[DFT-r2SCAN] Ca2Au7Zn12 in P-3: unit cell volume (Z = 1) = 381.1 Å³
[DFT-r2SCAN] CaAlO(BO₃) in Pccn: conventional cell volume (Z = 8) = 723.0 Å³
[vdW-DF-cx] YbCl₂ in Pbca: unit cell volume = 576.5 Å³, number of formula units Z = 8
[DFT-PBEsol] FeCoPd₃ in R3m: volume of the conventional unit cell (hexagonal axes, Z = 3) = 200.1 Å³
[DFT-r2SCAN] Pd₃Cu₂Au₇ in Fmmm: conventional cell volume (Z = 4) = 764.6 Å³, volume per atom = 15.93 Å³
[DFT-r2SCAN] Au2Ag8InSb in C2/m: unit-cell volume = 439.8 Å³, number of formula units Z = 2
[r2SCAN+U] åkermanite-type Sr₂CoSi₂O₇: cell volume (24 atoms) = 333.6 Å³, volume per atom = 13.90 Å³
[DFT-PBEsol] Co4Cu3 in I4/mmm: unit cell volume (14 atoms) = 151.2 Å³, volume per atom = 10.80 Å³
[DFT-r2SCAN] MgO in P4₂/mnm: cell volume (Z = 4) = 98.76 Å³
[DFT-r2SCAN] Ba₆Ti₃Te₂O₁₈ in Cm: volume of the unit cell (Z = 2) = 797.5 Å³
[r2SCAN+U] Ca₅MnO₆ in C2/m: unit cell volume = 318.7 Å³, number of formula units Z = 2
[DFT-PBEsol] RbSbO₂ in C2/c: unit cell volume = 332.0 Å³, number of atoms in the cell = 16, volume per atom = 20.75 Å³